Calculated properties

body-centered cubic silver phosphate | HSE06+D3 | unit cell volume (16 atoms): 214.2 Å³
NaIn3As2Te2 [Pmc21] | r²SCAN+rVV10 | unit cell volume: 516.8 Å³ | number of atoms in the cell: 16 | volume per atom: 32.30 Å³
Rb2Ba6CuTa3Nb6O30 [No. 10] | DFT-r2SCAN | unit cell volume (48 atoms): 740.2 Å³
rock-salt zirconium nitride | SCAN | unit cell volume: 96.26 Å³ | number of formula units Z: 4
RbK4AuBi2 [R-3m] | MS1 | unit cell volume (hexagonal axes, Z = 3): 969.7 Å³ | volume per atom: 40.40 Å³
Mn2SnN3 [No. 36] | DFT-r2SCAN | unit cell volume (Z = 4): 313.2 Å³
Sc2TeSe3 [No. 8] | BEEF-vdW | unit cell volume: 286.1 Å³ | number of formula units Z: 2
Ag2SnTe2S [No. 36] | r²SCAN+rVV10 | unit cell volume (Z = 4): 711.4 Å³
Re8Ge [I4/mmm] | DFT-HSE06 | unit cell volume (Z = 2): 265.2 Å³ | volume per atom: 14.73 Å³
tetragonal CsN3 [I4/mcm] | DFT-r2SCAN | unit cell volume: 349.4 Å³ | number of formula units Z: 4
SrYAgS3 [Cmcm] | DFT-r2SCAN | unit cell volume: 553.9 Å³ | number of formula units Z: 4
Sn3GeSi [No. 160] | HSEsol | unit cell volume (hexagonal axes, 30 atoms): 855.3 Å³
Ruddlesden-Popper Rb3Cd2Cl7 | r²SCAN+rVV10 | unit cell volume: 704.2 Å³ | number of atoms in the cell: 24
In2SeS [P-6m2] | PET-MAD-S 1.6+D3(BJ) (machine-learned potential) | unit cell volume: 222.0 Å³ | number of formula units Z: 2
Ca3N2 (calcium nitride) [No. 60] | DFT-r2SCAN | unit cell volume: 347.6 Å³ | number of formula units Z: 4 | volume per atom: 17.38 Å³
B2 AlPd [No. 221] | revPBE | unit cell volume: 29.62 Å³ | number of atoms in the cell: 2 | volume per atom: 14.81 Å³
Cu3Al [I4/mmm] | WC | unit cell volume (Z = 2): 95.40 Å³ | volume per atom: 11.92 Å³
SrO (strontium oxide) [No. 136] | optPBE-vdW | unit cell volume: 185.0 Å³ | number of atoms in the cell: 8
PtSnSe [No. 198] | DFT-r2SCAN | unit cell volume: 252.4 Å³ | number of atoms in the cell: 12
Au2SnSb [No. 187] | vdW-DF2 | unit cell volume (Z = 1): 113.9 Å³
KPtIn6 [No. 123] | DFT-r2SCAN | unit cell volume (Z = 1): 212.2 Å³ | volume per atom: 26.52 Å³
TlInF4 [No. 11] | r²SCAN+rVV10 | unit cell volume: 393.6 Å³ | number of atoms in the cell: 24 | volume per atom: 16.40 Å³
RuAl2 [Fm-3m] | OFR2 | unit cell volume (Z = 4): 196.2 Å³ | volume per atom: 16.35 Å³
CaPtGa2Sn [No. 42] | mBEEF | unit cell volume: 422.1 Å³ | number of formula units Z: 4
cubic BAs [F-43m] | DFT-r2SCAN | unit cell volume: 109.7 Å³ | number of atoms in the cell: 8
AlF3 [Cmcm] | DFT-r2SCAN | unit cell volume (48 atoms): 585.6 Å³
BaSr3Cu4Sb4 [No. 12] | SevenNet-l3i5 (machine-learned potential) | unit cell volume: 654.0 Å³ | number of formula units Z: 2 | volume per atom: 27.25 Å³
CrCoPt6 [P4mm] | DFT-r2SCAN | unit cell volume: 117.3 Å³ | number of formula units Z: 1 | volume per atom: 14.66 Å³
Ge2SiN4 [Imma] | DFT-PBE | unit cell volume: 269.1 Å³ | number of formula units Z: 4 | volume per atom: 9.610 Å³
NbMo2C2 [No. 166] | r²SCAN+SOC | unit cell volume (hexagonal axes): 180.0 Å³ | number of atoms in the cell: 15 | volume per atom: 12.00 Å³
AgMgAuSn [No. 216] | SCAN | unit cell volume: 299.6 Å³ | number of atoms in the cell: 16
Sc3AlN4 [Pm-3m] | DFT-r2SCAN | unit cell volume (8 atoms): 86.43 Å³